DFT results

## MgS2O6F2 (space group P-3), holes
HSE06+SOC results
remark: The holes are so heavy that they may hop rather than move in bands, which the calculation assumes
Seebeck coefficient at 900 K (doping 1e+18 per cm³): 912 μV/K
Seebeck coefficient at 900 K (doping 1e+19 per cm³): 714 μV/K
Seebeck coefficient at 900 K (doping 1e+20 per cm³): 515 μV/K
Seebeck coefficient at 900 K (doping 1e+21 per cm³): 315 μV/K

## Zn2SiTe4 (space group I-42m), holes
HSE06+SOC results
Seebeck coefficient at 900 K (doping 1e+18 per cm³): 670 μV/K
Seebeck coefficient at 900 K (doping 1e+19 per cm³): 473 μV/K
Seebeck coefficient at 900 K (doping 1e+20 per cm³): 279 μV/K
Seebeck coefficient at 900 K (doping 1e+21 per cm³): 115 μV/K

## sodium copper zirconium sulfide NaCuZrS3 (space group Cmcm), holes
r2SCAN+SOC results
remark: The undoped crystal's own electrons and holes change the coefficient by 10 μV/K or more up to 10¹⁸ per cm³ at 600 K and up to 10¹⁹ at 900 K, and the second set's often at heavier doping and lower temperature too. Those values hang on the gap, and on giving electrons and holes the same relaxation time. r2SCAN usually makes a gap too narrow. HSE06 gives these bands a gap of 1.40 eV
Seebeck coefficient at 900 K (doping 1e+18 per cm³): 130 μV/K
Seebeck coefficient at 900 K (doping 1e+19 per cm³): 415 μV/K
Seebeck coefficient at 900 K (doping 1e+20 per cm³): 263 μV/K
Seebeck coefficient at 900 K (doping 1e+21 per cm³): 98 μV/K

## zinc platinum oxide ZnPtO3 (space group R-3), electrons
HSE06+SOC results
Seebeck coefficient at 900 K (doping 1e+18 per cm³): -780 μV/K
Seebeck coefficient at 900 K (doping 1e+19 per cm³): -582 μV/K
Seebeck coefficient at 900 K (doping 1e+20 per cm³): -384 μV/K
Seebeck coefficient at 900 K (doping 1e+21 per cm³): -188 μV/K